[r2SCAN] AsIn4PSb2 (space group Pmm2, #25), biaxially strained by -0.5% in the (001) plane: lowest zone-center optical phonon frequency (negative if imaginary) = 36.46 cm⁻¹
[r2SCAN] BaO4Zn3 (space group Cmmm, #65): lowest zone-center optical phonon frequency (negative if imaginary) = -52.02 cm⁻¹
[PET-MAD-S 1.6+D3(BJ) (machine-learned potential)] sodium tetrahydroaluminate (NaAlH4) (space group Cmcm, #63): lowest zone-center optical phonon frequency (negative if imaginary) = 46.24 cm⁻¹
[PBEsol] CaMg2Pt4Y3 (space group C2, #5): lowest zone-center optical phonon frequency (negative if imaginary) = 65.86 cm⁻¹
[r2SCAN] BiIn2Ni4SbTi4 (space group I-4, #82), biaxially strained by -1.5% in the (001) plane, cell otherwise fixed: lowest zone-center optical phonon frequency (negative if imaginary) = 93.98 cm⁻¹
[PBEsol] F5PdRb2 (space group P4/mmm, #123), pressure: 5 GPa: lowest zone-center optical phonon frequency (negative if imaginary) = 71.80 cm⁻¹
[rVV10] cadmium dichloride (CdCl2) (space group P3m1, #156): lowest zone-center optical phonon frequency (negative if imaginary) = 21.92 cm⁻¹
[PBEsol] Cu2ScSn3 (space group P6/mmm, #191): lowest zone-center optical phonon frequency (negative if imaginary) = -80.25 cm⁻¹
[PBEsol] Hf4CO (space group P2/m): lowest zone-center optical phonon frequency (negative if imaginary) = 85.96 cm⁻¹
[PBEsol] Co2HfSi2 (space group I4/mmm, #139), applied [100]–[001] shear of +2.4%: lowest zone-center optical phonon frequency (negative if imaginary) = 136.4 cm⁻¹
[HSE06] CoMo2Rh (space group Pmmm, #47), +3.6% strain along the [001] axis, no transverse cell relaxation: lowest zone-center optical phonon frequency (negative if imaginary) = 133.0 cm⁻¹
[HSEsol] Pd3RhZn4 (space group P4/mmm, #123): lowest zone-center optical phonon frequency (negative if imaginary) = 90.23 cm⁻¹
[r2SCAN] Ag3Ni2Rh (space group P4/mmm, #123): lowest zone-center optical phonon frequency (negative if imaginary) = 68.43 cm⁻¹
[HISS] Ca2NiRhZn (space group Imm2, #44): lowest zone-center optical phonon frequency (negative if imaginary) = 104.8 cm⁻¹
[PET-MAD-S 1.6 (machine-learned potential)] BiCdLi2MgSb (space group Pmm2, #25), applied [001]–[100] shear of +1.8%: lowest zone-center optical phonon frequency (negative if imaginary) = 54.04 cm⁻¹
[PBEsol] CdHgSe4Zn2 (space group P3m1, #156): lowest zone-center optical phonon frequency (negative if imaginary) = 20.78 cm⁻¹, κ_l,avg (300 K) = 1.811 W/mK, 300 K lattice thermal conductivity (LTC) transverse to the c axis = 2.228 W/mK, κ_l,avg (300 K, no isotope scattering) = 1.845 W/mK